Calculations on Sc5Te4 (No. 87) with r2SCAN+rVV10 yield a total spin moment of 4.25 μB/formula unit.
Calculations on Hf6Nb2VIn3 (No. 65) with r2SCAN meta-GGA (remark: another spin order may be lower) yield a total magnetic moment per formula unit of 2.00 μ_B.
With r2SCAN+rVV10, we obtain for In6SCl4 (No. 128) a total magnetic moment per formula unit of 0.00 μB.
With r2SCAN meta-GGA, we obtain for KBa2CrTa2O9 (No. 164) a net moment of 0.00 μB/formula unit.
Calculations on CdCl2-type CoCl2 with DFT-LDA (remark: other calculations of this phase find no net moment) yield a magnetic moment of 3.0 μB per formula unit.
Calculations on InWO4 (No. 2) with r2SCAN meta-GGA yield a net magnetic moment of 0.00 μB per formula unit.
With r2SCAN meta-GGA, we obtain for CoPtCu (No. 12) (remark: another spin order may be lower) a magnetic moment of 2.13 μB per formula unit.
Calculations on Pa2Co6B (No. 225) with r2SCAN meta-GGA (remark: the magnetic order is undecided) yield a total magnetic moment per formula unit of 0.68 μB.